Calculated properties

## Ru4Co2V2Ta3TiCaSb7 (R3m)
DFT (r2SCAN) results
unit-cell volume (hexagonal axes, Z = 3): 1173 Å³

## BiCrO3 (Pna21)
r2SCAN+U results
unit-cell volume (Z = 4): 236.0 Å³

## Ca2BaNP (P4/mmm)
DFT (r2SCAN) results
unit-cell volume: 123.3 Å³
number of formula units Z: 1

## CoO2 (I-42d)
r2SCAN+U results
unit-cell volume: 228.5 Å³
number of atoms in the cell: 12

## Sn3K4GeO6 (R3)
r2SCAN+rVV10 results
unit-cell volume (hexagonal axes): 827.4 Å³
number of formula units Z: 3

## H4MnO2BrCl (Cm)
DFT (PBEsol) results
remark: not the ground state
unit-cell volume (Z = 2): 245.6 Å³

## Ga3Al2InTe3Se3 (Cm)
rev-vdW-DF2 results
unit-cell volume: 693.1 Å³
number of atoms in the cell: 24
volume per atom: 28.88 Å³

## chalcopyrite ZnSiAs2 (I-42d)
DFT (r2SCAN) results
unit-cell volume (16 atoms): 343.5 Å³

## ordered InP0.5As0.5 (R3m)
DFT (PBEsol) results
unit-cell volume (hexagonal axes, 12 atoms): 327.1 Å³

## Ti10O13 (C2/m)
DFT (r2SCAN) results
unit-cell volume (46 atoms): 464.6 Å³

## GaRh2Zr (I4/mmm)
PET-OMat-S (machine-learned potential) results
unit-cell volume: 126.7 Å³
number of atoms in the cell: 8

## Ag6SbAsO8 (P23)
HISS results
unit-cell volume: 242.0 Å³
number of formula units Z: 1

## InAl2AsBi2 (Cm)
DFT (r2SCAN) results
unit-cell volume: 366.7 Å³
number of atoms in the cell: 12
volume per atom: 30.56 Å³

## VScB2O6 (R-3)
hybrid DFT (HSE06) results
unit-cell volume (hexagonal axes, Z = 3): 284.3 Å³
volume per atom: 9.476 Å³

## Ga2SbSe4 (I4/m)
hybrid DFT (HSE06) results
unit-cell volume: 377.5 Å³
number of atoms in the cell: 14
volume per atom: 26.97 Å³

## Bi2TlRbO4 (C2)
DFT (PBE) results
unit-cell volume (16 atoms): 369.2 Å³